Simulation summary

Compound; Symmetry; System; Functional; Remark; Result
RbCrTe2; R3m, No. 160; -; r2SCAN+rVV10; -; mean electron mass 0.40 m_e
Sr2Sb2O2S3; C2/m; -; r²SCAN; -; "energy above hull 5 meV/atom; cohesive energy 4.29 eV/atom; density 4.58 g/cm³; formation energy with spin-orbit coupling -1.699 eV/atom"
face-centered cubic Ir; -; -; Ziman's formula (on r2SCAN's electron-phonon coupling, with PBEsol's spin-orbit correction); -; rise of the phonon-limited resistivity with temperature at 300 K in r2SCAN, with any correction for spin-orbit coupling 0.361 % per K
PbRuTeO6; P312; +2% biaxial strain in the (0001) plane; GGA-PBEsol; -; lowest optical phonon at the zone centre (negative if imaginary) 77.51 cm⁻¹
LaMg6In4; P-6m2, No. 187; -; r²SCAN; -; "unscreened plasma energy of free electrons 3.56 eV; lowest plasmon 11.30 eV; plasmonic quality −ε1/ε2 at 633 nm 0.40; sunlight absorbed by an opaque piece 31 %; daylight through a 10 nm film 16 %; width of hyperbolic range 0.00 eV"
Cs2BaCd2S4; C2/m; -; HSE; doubtful; hole mass (harmonic mean over directions) 1.196 m_e
ScGe2(010)/Cu3TaS4(100) interface; -; -; r2SCAN+rVV10; -; shortest distance across 2.31 Å
beta-MgMoO4; C2/m; Si substituting for O (site 2 of 5), 1 in 32; HLE16; -; "net spin moment of the cell 2 μB; largest spin moment on one atom 0.963 μB"
AuCu3Sn4; P-3m1, No. 164; +1% uniaxial deformation along [11-20]; SCAN; -; density of states within about 0.2 eV of the Fermi level 0.310 states/eV per atom
LiZr2RhIrCuSn2; R3m, No. 160; temperature: 600, carriers: holes, doping: 19; strained cells' stresses (r2SCAN+rVV10); -; longitudinal modulus, as AMSET was given it 224 GPa
La2InAl2; P4/mbm, No. 127; -; r²SCAN; -; energy of formation -0.51 eV/atom
MgNi3Zn4; P4/mmm; -; r²SCAN; -; bulk modulus 125 GPa